{"formula": "InSbSe", "sg": "Pm", "xc": "r2SCAN + spin-orbit coupling", "remark": "The undoped crystal's own electrons and holes change the coefficient by 10 μV/K or more up to 10¹⁸ per cm³ at 900 K, and the second set's often at heavier doping and lower temperature too. Those values hang on the gap, and on giving electrons and holes the same relaxation time. r2SCAN usually makes a gap too narrow. HSE06 gives these bands a gap of 1.30 eV", "undoped Seebeck coefficient at 600 K [μV/K]": -247, "undoped Seebeck coefficient at 900 K [μV/K]": -181}
{"formula": "Sr2PdAuGa4", "sg": "Amm2", "xc": "r2SCAN", "width of the hyperbolic region [eV]": 0.00, "mean ε2 over 800–2500 nm (interband only, no Drude term)": 34}
{"formula": "SrLu2O4", "sg": "Fd-3m", "xc": "r2SCAN", "average Bader volume of Sr [Å³]": 19.5, "average Bader volume of Lu [Å³]": 12.2, "average Bader volume of O [Å³]": 16.8}
{"formula": "BaIn2As2", "sg": "R-3m", "xc": "r2SCAN+rVV10", "αs (opaque sample) [%]": 62, "daylight transmission at 10 nm thickness [%]": 32, "width of the hyperbolic region [eV]": 0.00, "mean ε2 over 800–2500 nm (interband only, no Drude term)": 1.9}